DFT results

We ran DFT (PBE) on monoclinic O5SnW (Pm) and found that its cell volume is 98.46 Å³ and its number of formula units Z is 1.
When trigonal MoN2Ta (P3m1) is calculated with DFT (PBE), the unit cell volume is 101.3 Å³ and the number of formula units Z is 2.
When cubic Hf3O8Ti (Pm-3m) is calculated with DFT (LDA), the cell volume is 120.1 Å³ and the number of formula units Z is 1.
We ran DFT (r2SCAN) on tetragonal Ac2AsPt (P4/mmm) and found that its volume of the unit cell is 127.2 Å³, its number of formula units Z is 1 and its volume per atom is 31.80 Å³.
We ran DFT (PBE) on trigonal AlLiS2 (P3m1) and found that its conventional cell volume (12 atoms) is 247.7 Å³.
We ran DFT (PBEsol) on trigonal CN4Ta3Zr2 (P3m1) and found that its cell volume is 112.9 Å³ and its number of atoms in the cell is 10.
When orthorhombic Ge4TaV (Pmc21) is calculated with DFT (PBEsol), the unit-cell volume is 189.9 Å³, the number of formula units Z is 2 and the volume per atom is 15.83 Å³.
We ran DFT (r2SCAN) on orthorhombic Ir3Si2Th (Imma) and found that its cell volume (Z = 4) is 395.5 Å³ and its volume per atom is 16.48 Å³.
When trigonal CoFe5 (P-3m1) is calculated with MACE-MPA-0 (machine-learned potential), the cell volume (6 atoms) is 70.87 Å³.
When tetragonal ordered Cd0.25Hg0.75S (I-42m) is calculated with hybrid DFT (HSE06), the unit cell volume is 415.5 Å³ and the number of atoms in the cell is 16.
We ran r²SCAN+SOC on zinc-blende BP (F-43m) and found that its unit-cell volume is 93.09 Å³ and its number of atoms in the cell is 8.
We ran DFT (r2SCAN) on monoclinic Ac2Cs2S3Se (Pm) and found that its unit cell volume is 289.7 Å³ and its number of formula units Z is 1.
When tetragonal CrV3 (P4/mmm) is calculated with optPBE-vdW, the unit cell volume is 51.62 Å³ and the number of atoms in the cell is 4.
We ran PET-OMat-S (machine-learned potential) on trigonal Al4As3B2Sb3 (P3m1) and found that its conventional cell volume is 282.2 Å³ and its number of atoms in the cell is 12.
We ran PET-OMAD-S (machine-learned potential) on rhombohedral Ge2Mg2Si (R3m) and found that its cell volume (hexagonal axes, 30 atoms) is 727.6 Å³.
When monoclinic CaGaLaMoO6 (Pc) is calculated with r²SCAN+U, the cell volume V (20 atoms) is 240.0 Å³.
We ran DFT (PBEsol) on rhombohedral Cu3SSe3Ta (R3m) and found that its unit cell volume (hexagonal axes) is 517.8 Å³ and its number of formula units Z is 3.
When tetragonal Cl4CoCs5F4 (P4/mmm) is calculated with r²SCAN+U, the unit cell volume (Z = 1) is 373.5 Å³.
When orthorhombic NVZr (Pmn21) is calculated with MACE-MPA-0 (machine-learned potential), the cell volume V (Z = 2) is 79.28 Å³.
When orthorhombic GeHf2O8Sn (Cmm2) is calculated with WC, the unit cell volume (24 atoms) is 283.0 Å³ and the volume per atom is 11.79 Å³.
When orthorhombic Ge3Pd2Sr2 (Cmcm) is calculated with DFT (r2SCAN), the volume of the conventional unit cell (28 atoms) is 602.6 Å³.
We ran rVV10 on rhombohedral HHfISe (R3m) and found that its volume of the conventional unit cell (hexagonal axes) is 253.2 Å³ and its number of formula units Z is 3.
We ran DFT (r2SCAN) on orthorhombic Se4Sn3 (Pbam) and found that its volume of the conventional unit cell (14 atoms) is 431.3 Å³ and its volume per atom is 30.81 Å³.
We ran DFT (r2SCAN) on LiNi2Ge2 (P-3m1) and found that its volume of the conventional unit cell (5 atoms) is 66.25 Å³.
When orthorhombic Cu2S3Si (Cmc21) is calculated with PET-OMAD-S (machine-learned potential), the conventional cell volume (24 atoms) is 409.1 Å³.
We ran DFT (r2SCAN) on triclinic InKP (P-1) and found that its unit cell volume is 175.0 Å³ and its number of atoms in the cell is 6.
We ran DFT (PBEsol) on monoclinic CGeSi (Cm) and found that its unit cell volume (Z = 4) is 168.6 Å³.
When orthorhombic GeTeTh (Imm2) is calculated with r²SCAN+rVV10, the unit cell volume is 325.6 Å³ and the number of atoms in the cell is 12.
We ran DFT (PBEsol) on tetragonal NTaV (P4/nmm) and found that its unit cell volume is 68.24 Å³ and its number of formula units Z is 2.
When rhombohedral Au3Ba2 (R-3m) is calculated with MACE-MPA-0 (machine-learned potential), the unit cell volume (hexagonal axes, 15 atoms) is 502.4 Å³.
When monoclinic Pt2SSe5Sn (Cm) is calculated with r²SCAN+D3(BJ), the unit cell volume (Z = 2) is 407.9 Å³.
We ran DFT (r2SCAN) on Sr2ScO4 (I4/mmm) and found that its unit cell volume is 210.3 Å³ and its number of atoms in the cell is 14.